| Formula | Symmetry | Case | Functional | Remark | Surface energy σ [J/m²] |
|---|---|---|---|---|---|
| rammelsbergite (NiAs2) | Pnnm | (100) surface, 9.3 Å film | r2SCAN meta-GGA | doubtful: it includes the strain energy of another functional's geometry | 1.33 |